(101̄4)-oriented ordered Hf₀.₅Ti₀.₅C surface (R3̄m) by r2SCAN -> r2SCAN energy change on adsorption of H₂O without dissociation -0.76 eV
(111)-oriented ThPb₃ surface (Pm3̄m) by r2SCAN -> r2SCAN energy change on adsorption of H₂O without dissociation -0.86 eV
(0001)-oriented Ta₅Ga₂C₃ surface (R3̄m) by r2SCAN -> r2SCAN energy change on adsorption of H₂O without dissociation -0.77 eV
Ru4ZnP2 (Pnma), (100) surface by r2SCAN -> r2SCAN energy change on adsorption of H₂O without dissociation -0.40 eV